DFT results

* AgNiTe2 (R-3m): r2SCAN+rVV10 cell volume (hexagonal axes, Z = 3) 255.7 Å³
* TiTaWGa (F-43m): SCAN+rVV10 cell volume 253.9 Å³, number of atoms in the cell 16
* Al3NiRhRu (P4mm): DFT (PBEsol) cell volume 76.28 Å³, number of formula units Z 1
* Nb4TaB6 (Amm2): r2SCAN meta-GGA cell volume (22 atoms) 236.9 Å³, volume per atom 10.77 Å³
* CuLiAs3P (P21): r2SCAN+rVV10 cell volume 228.2 Å³, number of formula units Z 2, volume per atom 19.02 Å³
* Ga3AlBa2Se8 (Pm): DFT (PBEsol) cell volume 395.8 Å³, number of atoms in the cell 14, volume per atom 28.27 Å³
* Fe2Co2Pd3Ni (P2/m): DFT (PBE) cell volume (8 atoms) 104.1 Å³
* PtN2 (Pa-3): DFT-LDA cell volume 109.0 Å³, number of atoms in the cell 12
* α-PbO2-type GeO2 (Pbcn): DFT (PBEsol) cell volume (12 atoms) 110.8 Å³
* NiCoFe2 (I-4m2): DFT (PBEsol) cell volume (Z = 2) 86.78 Å³
* spinel-type K2HgC4N4: B3LYP cell volume (Z = 8) 2226 Å³
* Zn2TiZr3 (P4/mmm): r2SCAN meta-GGA cell volume 115.4 Å³, number of formula units Z 1